Simulation summary

Crystal & Space group & Method & Remark & Result \\
\hline
Ba2Ru2O7 & Fd-3m & DFT-r2SCAN & - & magnetic moment 0.30 μB per formula unit \\
LiMg$_2$MnO$_4$ & Cmce & DFT-PBE & - & magnetic moment per formula unit 0.00 μB \\
Ti$_2$S & P4/nmm & DFT-PBE & - & total spin moment 0.00 μB per formula unit \\
MnS & I-4m2 & r²SCAN0 & - & total magnetic moment 0.00 μB/formula unit \\
marcasite CrSb$_2$ & - & vdW-DF-C09 & not the ground state & net magnetisation 2.02 μB per formula unit \\
Mg$_3$RuPt$_{12}$ & P4/mmm & DFT-r2SCAN & - & total spin moment 0.00 μB/formula unit \\
RbSmSe$_2$ & R$\bar{3}$m & r²SCAN+rVV10 & 4f moments left out & magnetic moment 0.00 μB/formula unit \\
CrRh$_2$Te$_4$ & C2/m & HISS & other calculations of this phase find no net moment & magnetic moment 4.07 μB per formula unit \\
LiSmS$_2$ & R$\bar{3}$m & HISS & other calculations of this phase find no net moment & magnetic moment per formula unit 5.0 μB \\
NaAlSiS$_4$ & I$\bar{4}$ & HSEsol & - & magnetic moment 0.00 μB/formula unit \\
Sr2CaMoO6 & P21/c & r²SCANh & - & net magnetic moment per f.u. 0.00 Bohr magnetons \\
CrRh$_4$Pt & Pmmm & DFT-r2SCAN & - & net magnetic moment 0.00 μB/formula unit \\
LaMn2As2 & I4/mmm & DFT-r2SCAN & - & net moment 0.00 μB/formula unit \\
W$_{10}$Ge$_{10}$Si$_9$ & Amm2 & DFT-r2SCAN & - & total magnetic moment per formula unit 0.00 μB \\
CsYZn$_2$Po$_4$ & P$\bar{3}$m1 & DFT-r2SCAN & - & total spin moment per formula unit 0.00 μB \\
CuCo$_5$ & Cmmm & mBEEF & another spin order may be lower & total spin moment per formula unit 8.89 μB \\
palmierite-type Sr$_3$V$_2$O$_8$ & - & r²SCAN+U & - & net magnetic moment per f.u. 0.00 Bohr magnetons \\
BaGe$_2$VO$_6$ & C2/c & r²SCAN+U & - & total magnetic moment 0.00 μB/formula unit \\
Rh$_3$In & P6$_3$/mmc & DFT-r2SCAN & - & net moment per formula unit 0.00 μB \\
Sc$_2$O$_2$(SO$_4$) & P$\bar{4}$ & DFT-r2SCAN & - & net moment 0.00 μB/formula unit \\
ScCoGa$_5$ & P4/mmm & DFT-r2SCAN & - & magnetic moment per formula unit 0.00 μB \\
FePd & Pm$\bar{3}$m & DFT-PBE & not the ground state & total spin moment per formula unit 3.39 μB \\
Mg$_2$HgCdS$_4$ & I$\bar{4}$2m & DFT-HSE06 & - & magnetic moment 0.00 μB per formula unit \\
MnPtNi$_6$ & P4/mmm & WC & another spin order may be lower & magnetic moment per formula unit 6.82 μB \\
Lu$_3$Fe$_6$Ge$_2$SiC$_3$ & Cmcm & DFT-r2SCAN & - & net magnetisation 0.00 μB per formula unit \\
KMo$_6$N$_9$ & P$\bar{6}$2m & DFT-r2SCAN & - & net magnetisation 0.00 μB per formula unit \\
MgCr3VSe8 & R3m & DFT-PBEsol & another spin order may be lower & net magnetic moment per f.u. 9.00 Bohr magnetons \\
Mn6SSe2Te3 & Pm & r²SCAN+rVV10 & not the ground state & magnetic moment 30.00 μB per formula unit \\
Sr2CrNbO6 & Fm-3m & r²SCAN+U & - & magnetic moment per formula unit 0.00 μB \\
RaAgO$_2$ & Cmcm & r²SCAN+rVV10 & - & net moment 0.00 μB/formula unit \\
Zn$_4$Sn$_2$O$_7$(O$_3$) & Imm2 & DFT-r2SCAN & - & total spin moment per formula unit 0.00 μB \\
antifluorite K2PtCl6 & Fm-3m & r²SCAN+rVV10 & - & net magnetisation 0.00 μB per formula unit \\